Calculated properties

Q: What does PET-MAD, harmonic, on a structure that the potential relaxed and DFT didn't give for BaAl2ZrO6 [No. 15]?
A: The ω_upper/ω_lower of the lowest phonon gap (MLIP, 1 if none) is 1.05, the zero-point energy from a machine-learned potential is 73.2 meV/atom and the MLIP vibrational entropy S_vib at 298 K is 182 J/(mol K).

Task: estimate the a learned potential, harmonic, on a structure that the potential relaxed and DFT didn't result for La4RhH12 [No. 229].
Answer: ω_upper/ω_lower of the lowest phonon gap (MLIP, 1 if none) 2.72, zero-point energy from a machine-learned potential 119.8 meV/atom and MLIP vibrational entropy S_vib at 298 K 248 J/(mol K)

Q: What does a learned potential, harmonic, on a structure that the potential relaxed and DFT didn't give for YSbTe [No. 62]?
A: The ω_upper/ω_lower of the lowest phonon gap (MLIP, 1 if none) is 1, the zero-point energy from a machine-learned potential is 22.6 meV/atom and the MLIP vibrational entropy S_vib at 298 K is 120.6 J/(mol K).

Task: estimate the PET-MAD, harmonic, on a structure that the potential relaxed and DFT didn't result for Zr2SiN4 [No. 70].
Answer: ω_upper/ω_lower of the lowest phonon gap (MLIP, 1 if none) 1, zero-point energy from a machine-learned potential 84.0 meV/atom and MLIP vibrational entropy S_vib at 298 K 102.9 J/(mol K)